First-principles data

Task: estimate the r²SCAN result for orthorhombic langbeinite-type K2Cd2(SO4)3.
Answer: mean electron mass 0.57 m_e

Q: What does mTASK give for K2LiAgThO4 (Cm)?
A: The mean electron mass is 1.56 m_e.